Within HSEsol, HfPt4 (I4/m) is found to have a unit cell volume of 156.8 Å³ and a number of atoms in the cell of 10.
Within rSCAN, tetragonal ZnAgBaAs$_2$ (I$\bar{4}$m2) is found to have a volume of the conventional unit cell of 233.5 Å³, a number of atoms in the cell of 10 and a volume per atom of 23.35 Å³.
Sr2ZrTiO6 (Fm-3m) was studied in PBE, where its unit cell volume equals 533.5 Å³ and its number of formula units Z equals 4.
BaSb2Se2S2 (P-1) was studied in r2SCAN, where its unit cell volume equals 453.3 Å³ and its number of atoms in the cell equals 14.
trigonal CdScNaCl$_6$ (P3) was studied in PBEsol, where its unit cell volume equals 189.4 Å³ and its number of formula units Z equals 1.
Within PBEsol, cubic Co$_4$RuMo (F$\bar{4}$3m) is found to have a volume of the conventional unit cell (24 atoms) of 277.9 Å³ and a volume per atom of 11.58 Å³.
H4InNF4 (I4/mcm) was studied in PET-MAD-S 1.6+D3(BJ) (machine-learned potential), where its unit cell volume (40 atoms) equals 415.6 Å³.
K2AcSbSe4 (P2/m) was studied in BLYP, where its cell volume (8 atoms) equals 277.6 Å³.
HfCrSi (Pnma) was studied in PBE, where its conventional cell volume (12 atoms) equals 182.0 Å³.
monoclinic Be$_2$Si$_2$As$_3$P (C2) was studied in r²SCAN+rVV10, where its unit-cell volume equals 291.5 Å³ and its number of formula units Z equals 2.
hexagonal Ni$_5$Co (P$\bar{6}$m2) was studied in r2SCAN, where its cell volume V (Z = 1) equals 63.42 Å³.
tetragonal Rh$_3$Zn (I4/mmm) was studied in HSE06, where its cell volume V equals 108.0 Å³ and its number of formula units Z equals 2.
monoclinic ZrHfBr$_8$ (C2) was studied in r²SCAN+rVV10, where its volume of the unit cell equals 604.4 Å³, its number of formula units Z equals 2 and its volume per atom equals 30.22 Å³.
cubic ReP$_2$H$_8$I$_6$ (Fm$\bar{3}$m) was studied in r²SCAN+rVV10, where its volume of the conventional unit cell (Z = 4) equals 1534 Å³ and its volume per atom equals 22.56 Å³.
trigonal PuTlNaBr$_6$ (P$\bar{3}$1c) was studied in r²SCAN+U, where its volume of the conventional unit cell (18 atoms) equals 671.0 Å³.
Within r2SCAN, orthorhombic IrTh (Cmcm) is found to have a unit cell volume of 187.6 Å³, a number of atoms in the cell of 8 and a volume per atom of 23.45 Å³.
Within r2SCAN, CaCuZnMnSe4 (Pm) is found to have a conventional cell volume of 747.5 Å³ and a number of atoms in the cell of 32.
orthorhombic Sn$_2$S$_2$TeSe (Pmc2$_1$) was studied in LDA, where its cell volume equals 295.2 Å³ and its number of formula units Z equals 2.
Within PBE, alpha-quartz silicon(IV) oxide is found to have a unit cell volume of 120.7 Å³ and a number of atoms in the cell of 9.
hexagonal InPdTi (P$\bar{6}$2m) was studied in LDA, where its unit cell volume (9 atoms) equals 148.5 Å³.
Within r2SCAN, trigonal Bi$_2$Pd$_7$IrSb$_6$ (P$\bar{3}$m1) is found to have a cell volume of 335.8 Å³, a number of atoms in the cell of 16 and a volume per atom of 20.99 Å³.
monoclinic ordered PtSi$_{0.75}$Ge$_{0.25}$ (Pm) was studied in PBEsol, where its cell volume V equals 121.8 Å³, its number of atoms in the cell equals 8 and its volume per atom equals 15.22 Å³.
Gd2SnI2 (P-3m1) was studied in r²SCAN+rVV10, where its unit-cell volume equals 179.8 Å³ and its number of atoms in the cell equals 5.
Within LDA, cubic ordered Mg$_{1.5}$Zn$_{0.5}$Si (Pn$\bar{3}$m) is found to have a cell volume V (12 atoms) of 234.0 Å³.